- monoclinic FeCr$_2$Se$_4$ [C2/m]: r²SCAN shifted to the HSE06 gap direct optical absorption onset E$_{onset}$ at 10 μm⁻¹ 1.56 eV
- monoclinic Cs$_2$Li$_2$PuO$_4$ [C2/m]: r²SCAN shifted to the HSE06 gap static refractive index n(0) 1.87, high-frequency dielectric constant 3.50, n at 589 nm 1.90, Δn(λ → ∞) 0.069, birefringence at 589 nm 0.077, ν$_d$ 38
- Zr5Pb3Sb [P63/mcm], (10-10) surface, ending in Zr over Zr and Pb and, on the other side, ending in ZrPbSb over Zr: DFT-r2SCAN averaged surface energy E$_{surf}$ 1.26 J m-2, azimuthally averaged mean surface stress (tensile > 0) 1.7 N/m
- orthorhombic La$_2$ZnIn$_3$ [Fmmm]: DFT-r2SCAN electric field gradient V$_{zz}$ at Zn 5.31 ×10²¹ V/m², quadrupole asymmetry parameter for zinc 0.02, Zn quadrupolar coupling magnitude 15.7 MHz, highest pure quadrupole resonance frequency of zinc 4.70 MHz
- orthorhombic Sc$_6$Cu$_5$Si [Cmmm]: DFT-r2SCAN Sc 3d PDOS at E$_F$ (states/eV/Sc atom) 0.77, Cu 3d PDOS at E$_F$ (states/eV/Cu atom) 0.10, Si 3p PDOS at E$_F$ (states/eV/Si atom) 0.19
- monoclinic NbVSe$_5$ [P2$_1$/m]: r²SCAN+rVV10 density of states at the Fermi level 0.32 per eV per atom
- hexagonal MnFeGe [P$\bar{6}$2m]: DFT-r2SCAN ΔE$_f$ -0.1 eV/atom
- Y6MoO12 [R-3]: PET-OMat-S (machine-learned potential) polycrystalline shear modulus in the Voigt-Reuss-Hill approximation 65.60 GPa, Young's modulus (Voigt–Reuss–Hill average) 170.0 GPa, second-order elastic constant C$_{11}$ 220.4 GPa, second-order elastic constant C$_{12}$ 105.6 GPa, second-order elastic constant C$_{13}$ 87.82 GPa, second-order elastic constant C$_{33}$ 244.2 GPa
- monoclinic Y$_4$SiAsTe$_2$ [P2/m]: r²SCAN+rVV10 electric field gradient V$_{zz}$ at Si 0.33 ×10²¹ V/m², quadrupole asymmetry parameter for silicon 0.15, electric field gradient V$_{zz}$ at As 0.92 ×10²¹ V/m², quadrupole asymmetry parameter for arsenic 0.79, As quadrupolar coupling magnitude 6.93 MHz, highest pure quadrupole resonance frequency of arsenic 3.81 MHz
- alpha-PbO2-type GeO2 [Pbcn]: DFT-HSE06 ΔE$_f$ -1.7 eV/atom [experiment: GeO2 (phase not stated): formation enthalpy -560.8 kJ/mol]
- cesium oxide (0001) on top of hafnium diselenide (0001): r²SCAN+rVV10 with HSE06 band edges band offset VBM(Cs$_2$O) − VBM(HfSe$_2$) 0.258 eV, band offset CBM(Cs$_2$O) − CBM(HfSe$_2$) 1.53 eV
- NpRh2Ge2 [I4/mmm], (100) surface, 4.0 Å film: DFT-PBEsol net magnetic moment μ 0.7 μ_B/atom
- triclinic H$_2$CuSeO$_5$ [P$\bar{1}$], P incorporated on the O sublattice (site 5 of 5), 1 in every 20 substituted: DFT-PBEsol substitution energy 3.4 eV
- NaBi2Sb3O11 [Pn-3]: DFT-r2SCAN Bi quadrupolar coupling magnitude 737 MHz, highest pure quadrupole resonance frequency of bismuth 123 MHz, electric field gradient V$_{zz}$ at Sb 4.15 ×10²¹ V/m², quadrupole asymmetry parameter for antimony 0.67, Sb quadrupolar coupling magnitude 54.5 MHz, highest pure quadrupole resonance frequency of antimony 15.2 MHz
- tetragonal SrPd$_2$Ag$_4$ [I4/mmm]: DFT-r2SCAN imaginary part of the interband dielectric function at 0.5 eV 39, imaginary part of the interband dielectric function at 0.75 eV 40, imaginary part of the interband dielectric function at 1 eV 40, imaginary part of the interband dielectric function at 1.25 eV 28, imaginary part of the interband dielectric function at 1.5 eV 23, imaginary part of the interband dielectric function at 2 eV 12
- 2H-MoS$_2$, complex of Se incorporated on the S sublattice and Nb incorporated on the Mo sublattice: DFT-HSE06 complex binding energy (Fermi energy at the valence band edge, energy cost of separating the pair) -0.04 eV, complex binding energy (Fermi energy at mid-gap, energy cost of separating the pair) -0.04 eV, complex binding energy (Fermi energy at the conduction band edge, energy cost of separating the pair) -0.04 eV, complex binding energy (neutral defects, energy cost of separating the pair) -0.04 eV